Computed values

1. HfNp₃K₃S₈ (space group R3̄m, no. 166): HSE06 hybrid DFT computed E_g (direct) 1.03 eV